r2SCAN gives Cu2ScAlSe4 [I-42m] (+1.5% biaxial strain parallel to (001)) a perpendicular strain ε⊥ along the (001) normal of -2.176 %.